First-principles data

1. Be$_{7}$Co$_{4}$SiTa$_{3}$ (100) surface (Fm$\bar{3}$m, #225): r²SCAN surface energy γ 2.71 J m-2
2. Ca$_{3}$InP$_{3}$ (Pnma, #62): r²SCAN root-mean-square displacement of Ca along one axis at 298 K 0.103 Å, root-mean-square displacement of In along one axis at 298 K 0.093 Å, root-mean-square displacement of P along one axis at 298 K 0.095 Å